Computed values

formula	space group	case	method	result
triclinic Ag$_{2}$Cr$_{2}$O$_{7}$	#2	(10$\bar{1}$) face, O termination above O and CrO	r²SCAN	outer atoms move out from slab middle (O) 0.07 Å
monoclinic Ca$_{2}$BiF	#14	bismuth on the fluorine site, in the growth limit that most favours this defect	r2SCAN+rVV10 with HSE06 band edges	formation energy with Fermi level in mid gap 2.25 eV